| crystal | symmetry | case | method | remark | depth of empty surface states below the conduction band minimum [eV] | mean in-plane tensile surface stress [N/m] |
|---|---|---|---|---|---|---|
| monoclinic FeBiCa2O6(111) surface | C2/m, monoclinic | terminated by O over O and O | r2SCAN+U | - | 0.79 | 0.7 |
| chalcopyrite BeGeAs2(110) surface | - | terminated by As over BeGe | DFT (r2SCAN) | - | 0.47 | 0.6 |
| hexagonal BiBa3N(11-20) surface | P63/mmc, hexagonal | terminated by Ba over BaBiN | r2SCAN+rVV10 | - | 0.81 | -0.1 |
| monoclinic Bi2Sr2O2Se3(001) surface | C2/m, monoclinic | terminated by a half layer of Se over Bi | DFT (r2SCAN) | - | 0.14 | 0.4 |
| tetragonal Al2CuAsSe2(116) surface | I-4m2, tetragonal | terminated by Al2CuAsSe2 over Al2CuAsSe2 | DFT (r2SCAN) | - | 0.17 | 0.5 |
| rhombohedral InLaBa3O6(10-11) surface | R-3c, rhombohedral | terminated by a half layer of BaLa over O | DFT (r2SCAN) | - | 1.28 | -0.2 |
| BaSiN2 | Cmce | (041) surface, ending in Ba over N and SiN | DFT (r2SCAN) | - | 1.91 | 0.2 |
| BaPr2ZnO5 | I4/mcm | (102) surface, ending in Pr over O | DFT (r2SCAN) | 4f levels left out | 0.22 | 0.3 |